{"formula": "GaScBa2O4F2", "sg": "I4/mmm, #139", "xc": "PBE", "volume of the conventional unit cell (Z = 2) [Å³]": 283.9}
{"formula": "Na3CaLuSe4", "sg": "P-43m", "xc": "PBEsol", "unit-cell volume [Å³]": 265.6, "number of atoms in the cell": 9, "volume per atom [Å³]": 29.51}